DFT results

Ce<sub>2</sub>Pt<sub>9</sub>Al<sub>16</sub> [Immm] by r2SCAN → bulk modulus 135 GPa
MgZrN<sub>2</sub> [Pnma] by r2SCAN → high-frequency dielectric constant ε<sub>∞</sub> 6.20, ionic dielectric constant ε<sub>ion</sub> 15.6, refractive index 2.49, refractive index anisotropy (Δn) 0.227, normal-incidence reflectance below the band gap 0.182, α<sub>el</sub> 8.04 Å³ per formula unit
orthorhombic diantimony trisulfide, +2% axial strain along [001] at fixed cross-section by rVV10 → lowest q = 0 optical phonon frequency ν<sub>opt</sub> (minus sign if imaginary) 18.26 cm^-1
PdPtSb2 [P-3m1] by HSE06 → ΔE<sub>f</sub> -0.57 eV atom⁻¹
Sr<sub>5</sub>Zn [P4/mmm] by r2SCAN → asymmetry parameter η of the Zn EFG tensor 0.00
Ba<sub>5</sub>Pd<sub>2</sub> [C2/c] by r2SCAN → unscreened plasma frequency 1.31 eV, Fermi velocity v<sub>F</sub> (rms) 2.17 ×10⁵ m/s, resistivity–mean free path product (ρλ) 67.4 ×10⁻¹⁶ Ω m², lowest plasma frequency ω<sub>p</sub> 1.20 eV, maximum plasma frequency 1.38 eV, ρλ product along the best axis 62.1 ×10⁻¹⁶ Ω m²
TaCr2CN2 [P3m1] by PET-OMat-S (machine-learned potential) → ΔE<sub>f</sub> -0.50 eV atom⁻¹
Sr<sub>2</sub>PdAu<sub>4</sub>Ga<sub>3</sub> [P-4m2] by r2SCAN → volume per atom 21.4 Å3/atom